Computed values

Calculations on Ni2Pd4Cu3In3 (P-1) with DFT (r2SCAN) yield a total magnetic moment of 0.00 μB per formula unit.
Calculations on Hg1 Li2 Pb1 (No. 225) with r2SCAN+rVV10 yield a total magnetic moment of 0.00 μB per formula unit.
Calculations on Rh3Pt4As4P10 (P21/c) with DFT (r2SCAN) yield a total magnetic moment of 0.00 μB per formula unit.
With DFT (PBE), we obtain for Al3 Ca1 Cr1 Zn6 (No. 194) a total magnetic moment of 0.00 μB per formula unit.